tetragonal Rh4CaAs3 (space group No. 123) by r2SCAN => unscreened plasma energy of free electrons 3.09 eV, least unscreened plasma energy over polarisations 2.82 eV, lowest plasmon 19.94 eV, sunlight absorbed by an opaque piece 45 %, daylight through a 10 nm film 23 %, width of hyperbolic range 0.00 eV
AlSnF5 (space group Immm) by r²SCAN+rVV10 => net magnetic moment 0.00 μB per atom
orthorhombic GaPrO3 (space group No. 62) by r²SCAN+rVV10 (remark: 4f moments left out) => net magnetic moment 0.00 μB per atom
triclinic VTl2LiBr6 (space group No. 2) by HSE06 => sizes of the largest moments within atomic spheres (V) 1.83 μB
trigonal TaMo2Se2Te4 (space group No. 156) by r²SCAN+rVV10 => volume 25.3 Å³ per atom
orthorhombic C7H6AgNO2 (space group No. 33) by HSE06 => theoretical least direct gap 3.69 eV, theoretical band gap with spin-orbit coupling 3.67 eV
Sr2CaUS6 (space group P21/c) by r²SCAN+rVV10 => quadrupole coupling size (Ca) 0.620 MHz, highest NQR line (Ca) 0.127 MHz, field gradient Vzz (U) 6.34 ×10²¹ V/m², field gradient's asymmetry (U) 0.73
trigonal TiWSi2C4 (space group No. 156), Si-site Sn (site 2 of 2), 5.56% Sn-doped by r2SCAN => lattice constant a 3.171 Å, lattice constant c 10.84 Å, mean distance from the doped site to its 4 nearest neighbours 2.142 Å, change in volume per atom 1.086 %